[r²SCAN+rVV10] monoclinic Y2OS2 in P2_1/c, (001) surface plane, d_slab = 13.4 Å: surface energy = 1.05 J/m2
[SevenNet-0 (machine-learned potential)] orthorhombic TaRh in Pmma, (100) surface plane, d_slab = 20.4 Å: surface energy = 1.72 J/m2
[r²SCAN] rhombohedral NiS, (11-20) surface plane: surface energy = 0.69 J/m2
[r²SCAN] cubic ScB12, (331) surface plane: surface energy = 2.69 J/m2
[optPBE-vdW] rhombohedral Ca4Ag2Ga in R-3m, (10-11) surface plane, d_slab = 13.1 Å (remark: doubtful: it includes the strain energy of another functional's geometry): surface energy = 0.70 J/m2
[r²SCAN] Fe2C in Pnnm, (101) surface, ending in Fe over C: surface energy = 1.66 J/m2
[r²SCAN] TiFe3Co8Ge4 in Pm-3m, (210) surface: surface energy = 2.32 J/m2
[r²SCAN] orthorhombic TiCoNi2 in Amm2, (001) surface plane: surface energy = 2.56 J/m2
[LDA] ZrVGe in I4/mmm, (001) surface, 21.6 Å film (remark: doubtful: it includes the strain energy of another functional's geometry): surface energy = 1.87 J/m2
[LDA] tetragonal Rb2CdF2Cl2 in I4/mmm, (100) surface plane, d_slab = 4.6 Å (remark: doubtful: it includes the strain energy of another functional's geometry): surface energy = 0.39 J/m2
[r²SCAN] rhombohedral Zn4Ti3Ge3O16 in R32, (11-20) surface plane: surface energy = 1.22 J/m2
[HSE12s] orthorhombic Hf2ZrCoCu2Al3 in Amm2, (010) surface plane, d_slab = 11.1 Å (remark: doubtful: it includes the strain energy of another functional's geometry): surface energy = 2.01 J/m2
[r²SCAN] cubic Sr3Y2Mo3O6N6 in Ia-3, (110) surface plane (remark: perhaps lowered by a distortion): surface energy = 1.39 J/m2
[r²SCAN] orthorhombic Ti3O3N2 in Cmcm, (023) surface plane: surface energy = 1.05 J/m2
[r²SCAN] cubic CsMgF3 in Pm-3m, (211) surface plane: surface energy = 0.38 J/m2
[r²SCAN+U] monoclinic Cu3TiO4 in P2/m, (11-1) surface plane, O termination above O and Cu3Ti: surface energy = 0.71 J/m2
[r²SCAN] orthorhombic Sc7ZrV7O28(CO4) in Fmm2, (110) surface plane: surface energy = 0.89 J/m2
[r²SCAN+rVV10] tetragonal Ag2CuSnS4 in I-42m, (101) surface plane: surface energy = 0.59 J/m2
[r²SCAN] AgGe2P3 in Cmc21, (001) surface (remark: may be polar): surface energy = 0.59 J/m2
[r²SCAN+U] BaLu2MnO5 in Pnma, (211) surface: surface energy = 1.23 J/m2
[r²SCAN+rVV10] (C2H6)(CH4)(HCl)2(PClF2) in P1, (210) surface (remark: perhaps lowered by a distortion): surface energy = 0.08 J/m2
[r²SCAN] kyanite-type Al2GeO5, (100) surface plane, O (out of AlO2) termination above AlO (out of AlO2) and O: surface energy = 1.75 J/m2
[r²SCAN] monoclinic Ho5CuS4 in C2/m, (101) surface plane: surface energy = 0.82 J/m2
[r²SCAN+rVV10] ZrMoO4 in P2/c, (111) surface: surface energy = 1.39 J/m2
[r²SCAN] orthorhombic Zn2SnGeN4 in Pmn2_1, (110) surface plane, Sn termination above N: surface energy = 1.65 J/m2
[r²SCAN] cubic PdCdSb in F-43m, (211) surface plane: surface energy = 0.87 J/m2
[r²SCAN] tetragonal GeS2 in I-42d, (100) surface plane: surface energy = 0.53 J/m2
[r²SCAN] monoclinic La3InO3 in C2/m, (100) surface plane, O termination above In: surface energy = 0.73 J/m2
[HSE06] trigonal MoVC2 in P-3m1, (10-10) surface plane, d_slab = 9.9 Å (remark: doubtful: it includes the strain energy of another functional's geometry): surface energy = 2.08 J/m2
[r²SCAN] orthorhombic TiBi2 in Fddd, (111) surface plane: surface energy = 0.59 J/m2
[r²SCAN] tetragonal Ni2Pd5 in I4/mmm, (101) surface plane, a half-occupied layer of Pd termination above Pd and Ni: surface energy = 1.83 J/m2
[r²SCAN+rVV10] monoclinic MnNbS5 in P2_1/m, (100) surface plane, S termination above S, S and Nb: surface energy = 0.18 J/m2